| formula | space group | theory | result |
|---|---|---|---|
| Co2GeS4 | No. 227 | DFT (r2SCAN) | elastic stiffness C11 119 GPa; elastic stiffness C12 90.8 GPa; elastic stiffness C44 48.7 GPa |
| nickel gallium molybdenum oxide NiGa2MoO6 | No. 15 | r2SCAN+U | elastic stiffness C44 78.5 GPa; elastic stiffness C55 62.8 GPa; elastic stiffness C66 54.3 GPa; elastic stiffness C15 -1.3 GPa; elastic stiffness C25 13.7 GPa; elastic stiffness C35 -12.0 GPa |
| Ba2VOF6 | No. 9 | r2SCAN+U | elastic stiffness C11 101 GPa; elastic stiffness C12 43.4 GPa; elastic stiffness C13 40.1 GPa; elastic stiffness C22 96.8 GPa; elastic stiffness C23 48.2 GPa; elastic stiffness C33 109 GPa |
| hafnium nickel antimonide Hf3Ni4Sb4 | No. 121 | DFT (r2SCAN) | elastic stiffness C11 226 GPa; elastic stiffness C12 72.6 GPa; elastic stiffness C13 71.3 GPa; elastic stiffness C33 219 GPa; elastic stiffness C44 67.2 GPa; elastic stiffness C66 73.2 GPa |
| BaIn2O4 | P21/c | DFT (r2SCAN) | elastic stiffness C11 208 GPa; elastic stiffness C12 73.9 GPa; elastic stiffness C13 73.1 GPa; elastic stiffness C22 225 GPa; elastic stiffness C23 99.6 GPa; elastic stiffness C33 209 GPa |
| Ti2PtCuGa2 intermetallic | No. 187 | DFT (r2SCAN) | elastic stiffness C11 297 GPa; elastic stiffness C12 129 GPa; elastic stiffness C13 83.2 GPa; elastic stiffness C33 218 GPa; elastic stiffness C44 57.6 GPa |
| yttrium nickel tin silicide Y3Ni4Sn2Si2 | No. 71 | DFT (r2SCAN) | elastic stiffness C11 198 GPa; elastic stiffness C12 75.2 GPa; elastic stiffness C13 82.5 GPa; elastic stiffness C22 186 GPa; elastic stiffness C23 66.7 GPa; elastic stiffness C33 183 GPa |
| Nb2PdSn intermetallic | No. 71 | DFT (r2SCAN) | elastic stiffness C44 90.6 GPa; elastic stiffness C55 99.0 GPa; elastic stiffness C66 72.4 GPa |
| CrVO3 | P1 | r2SCAN+U | elastic stiffness C11 362 GPa; elastic stiffness C12 171 GPa; elastic stiffness C13 151 GPa; elastic stiffness C22 364 GPa; elastic stiffness C23 151 GPa; elastic stiffness C33 382 GPa |
| LaBS3 | No. 33 | DFT (r2SCAN) | elastic stiffness C11 59.1 GPa; elastic stiffness C12 47.8 GPa; elastic stiffness C13 45.6 GPa; elastic stiffness C22 96.2 GPa; elastic stiffness C23 37.0 GPa; elastic stiffness C33 93.1 GPa |
| Ca6Sb2AsP | No. 14 | r2SCAN+rVV10 | elastic stiffness C44 24.9 GPa; elastic stiffness C55 17.8 GPa; elastic stiffness C66 25.2 GPa; elastic stiffness C15 -0.1 GPa; elastic stiffness C25 -0.8 GPa; elastic stiffness C35 1.0 GPa |
| europium gold phosphide EuAuP | No. 194 | DFT (r2SCAN) | elastic stiffness C11 163 GPa; elastic stiffness C12 63.8 GPa; elastic stiffness C13 43.5 GPa; elastic stiffness C33 97.2 GPa; elastic stiffness C44 36.7 GPa |
| magnesium iron tantalum oxide Mg2FeTaO6 | No. 146 | r2SCAN+U | elastic stiffness C15 2.3 GPa |
| zinc vanadium oxide Zn2V3O8 | No. 186 | r2SCAN+U | elastic stiffness C11 309 GPa; elastic stiffness C12 131 GPa; elastic stiffness C13 103 GPa; elastic stiffness C33 213 GPa; elastic stiffness C44 33.3 GPa |
| C2H8NCl | P21/m | r2SCAN+rVV10 | elastic stiffness C44 9.1 GPa; elastic stiffness C55 10.1 GPa; elastic stiffness C66 6.2 GPa; elastic stiffness C15 0.4 GPa; elastic stiffness C25 0.1 GPa; elastic stiffness C35 0.6 GPa |
| Ti3O5 (trititanium pentoxide) | No. 13 | r2SCAN+U | elastic stiffness C11 306 GPa; elastic stiffness C12 123 GPa; elastic stiffness C13 143 GPa; elastic stiffness C22 306 GPa; elastic stiffness C23 137 GPa; elastic stiffness C33 330 GPa |